Simulation summary

YNi2PaO6 (P21/c) was studied in DFT-HSE06, where its max. abs. magnetic moment per Ni atom (within atomic spheres) equals 1.66 Bohr magnetons. Within DFT-HSE06, BaLa2VO5 (Immm) is found to have a max. abs. magnetic moment per V atom (within atomic spheres) of 1.97 Bohr magnetons. Within DFT-HSE06, Ba3YZr2O9 (P-3m1, No. 164) is found to have a max. abs. magnetic moment per O atom (within atomic spheres) of 0.13 Bohr magnetons. Within DFT-HSE06, La3MnO6 (Cmc2_1, No. 36) is found to have a max. abs. magnetic moment per Mn atom (within atomic spheres) of 3.15 Bohr magnetons. Within DFT-HSE06, Ca2Fe(BO3)2 (C2/m) is found to have a max. abs. magnetic moment per Fe atom (within atomic spheres) of 3.48 Bohr magnetons. Within DFT-HSE06, FeF2·2H2O (C2/m, No. 12) is found to have a max. abs. magnetic moment per Fe atom (within atomic spheres) of 3.49 Bohr magnetons. Within DFT-HSE06, CrP5O15 (P2_1/m, No. 11) is found to have a max. abs. magnetic moment per Cr atom (within atomic spheres) of 1.78 Bohr magnetons and a max. abs. magnetic moment per O atom (within atomic spheres) of 0.40 Bohr magnetons. RhRuF6 (R-3, No. 148) was studied in DFT-HSE06, where its max. abs. magnetic moment per Ru atom (within atomic spheres) equals 0.66 Bohr magnetons. Sr3Mn2O5Cl2 (I4/mmm, No. 139) was studied in DFT-HSE06, where its max. abs. magnetic moment per Mn atom (within atomic spheres) equals 3.43 Bohr magnetons. Ba2GdFeO6 (Fm-3m) was studied in DFT-HSE06, where its max. abs. magnetic moment per Gd atom (within atomic spheres) equals 6.83 Bohr magnetons and its max. abs. magnetic moment per Fe atom (within atomic spheres) equals 2.78 Bohr magnetons. Within DFT-HSE06, SrNiP2O7 (P2_1/c, No. 14) is found to have a max. abs. magnetic moment per Ni atom (within atomic spheres) of 1.72 Bohr magnetons. Within DFT-HSE06, NiMnO2(OH) (Cmc2_1, No. 36) is found to have a max. abs. magnetic moment per Mn atom (within atomic spheres) of 3.30 Bohr magnetons and a max. abs. magnetic moment per Ni atom (within atomic spheres) of 1.70 Bohr magnetons. Within DFT-HSE06, Tl2PbUBr8 (P-1, No. 2) is found to have a max. abs. magnetic moment per U atom (within atomic spheres) of 1.94 Bohr magnetons. Within DFT-HSE06, FePa6Cl15 (I4/mmm, No. 139) is found to have a max. abs. magnetic moment per Fe atom (within atomic spheres) of 1.32 Bohr magnetons and a max. abs. magnetic moment per Pa atom (within atomic spheres) of 1.04 Bohr magnetons. Ba2Fe(BO3)2 (P-1, No. 2) was studied in DFT-HSE06, where its max. abs. magnetic moment per Fe atom (within atomic spheres) equals 3.45 Bohr magnetons. Cs2CeCo2O6 (R-3m, No. 166) was studied in DFT-HSE06, where its max. abs. magnetic moment per Co atom (within atomic spheres) equals 2.78 Bohr magnetons and its max. abs. magnetic moment per O atom (within atomic spheres) equals 0.26 Bohr magnetons.